First-principles data

Within HSE06, Ca1 Cd3 O4 (No. 65) is found to have a calculated least direct gap of 1.63 eV.
Na2 O4 U1 (No. 123) was studied in HSE06, where its calculated least direct gap equals 3.82 eV.
Within HSE06, Br8 K1 Tl1 V2 (No. 148) is found to have a calculated least direct gap of 3.30 eV and a calculated band gap with spin-orbit coupling of 3.29 eV.
Within HSE06, Cl7 In2 Mn2 Tl1 (No. 12) is found to have a calculated least direct gap of 3.98 eV and a calculated band gap with spin-orbit coupling of 3.85 eV.
Within r2SCAN+rVV10, C₂₀H₁₄BrClN₂O₂ (No. 2) is found to have a calculated least direct gap of 2.65 eV.
Ac1 O6 Se2 Tl1 (No. 148) was studied in HSE06, where its calculated least direct gap equals 5.03 eV, its calculated band gap with spin-orbit coupling equals 4.67 eV and its calculated least direct gap with spin-orbit coupling equals 4.75 eV.
Within GW (G₀W₀@r2SCAN), barite-type BaCrO₄ is found to have a calculated least direct gap of 5.39 eV, a quasiparticle weight at valence top of 0.74, a quasiparticle weight at conduction bottom of 0.75, a calculated band gap with spin-orbit coupling of 5.35 eV and a calculated least direct gap with spin-orbit coupling of 5.39 eV. Experiment gives it a band gap of 2.6 eV and a band gap of 2.63 eV.
Within HSE06, C₆H₆O₃ (No. 2) is found to have a calculated least direct gap of 4.07 eV and a calculated band gap with spin-orbit coupling of 3.83 eV.
Within HSE06, Tl3ScPu2S6 (C2/m) is found to have a calculated least direct gap of 2.23 eV.
Bi1 Li2 Sb1 Se4 (No. 10) was studied in r²SCAN, where its calculated least direct gap equals 1.10 eV and its calculated band gap with spin-orbit coupling equals 0.71 eV.
Within r²SCAN, As1 Mg3 N1 (No. 167) is found to have a calculated least direct gap of 2.05 eV.
Fe1 Mg1 O6 Te1 (No. 149) was studied in HSE06, where its calculated least direct gap equals 1.96 eV and its calculated band gap with spin-orbit coupling equals 1.84 eV.